First-principles data

When BiGaTe (No. 8) is calculated with r2SCAN+rVV10, the theoretical lowest direct bandgap including spin-orbit interaction is 0.61 eV.
We ran DFT (r2SCAN) on Rb2UZrO6 (Fm-3m) and found that its theoretical lowest direct bandgap including spin-orbit interaction is 1.98 eV.
We ran DFT (r2SCAN) on Hf3Ni3Sb4 (No. 220) and found that its theoretical lowest direct bandgap including spin-orbit interaction is 0.79 eV.
We ran DFT (r2SCAN) on Ag2SbPS4 (Cm) and found that its theoretical lowest direct bandgap including spin-orbit interaction is 1.45 eV.
When SrCaHgP2 (No. 36) is calculated with r2SCAN+rVV10, the theoretical lowest direct bandgap including spin-orbit interaction is 0.85 eV.
We ran r2SCAN+rVV10 on RbAcSiTe4 (No. 11) and found that its theoretical lowest direct bandgap including spin-orbit interaction is 1.46 eV.
We ran r2SCAN+rVV10 on Tl2SrBe2F8 (No. 5) and found that its theoretical lowest direct bandgap including spin-orbit interaction is 4.96 eV.
We ran r2SCAN+rVV10 on K2ThI6 (No. 162) and found that its theoretical lowest direct bandgap including spin-orbit interaction is 3.28 eV.
When BiScO3 (No. 62) is calculated with DFT (r2SCAN), the theoretical lowest direct bandgap including spin-orbit interaction is 2.90 eV.
When Ti2Pd2InBi (No. 122) is calculated with DFT (r2SCAN), the theoretical lowest direct bandgap including spin-orbit interaction is 0.46 eV.
We ran r2SCAN+rVV10 on BaTe2 (Pnma) and found that its theoretical lowest direct bandgap including spin-orbit interaction is 0.64 eV.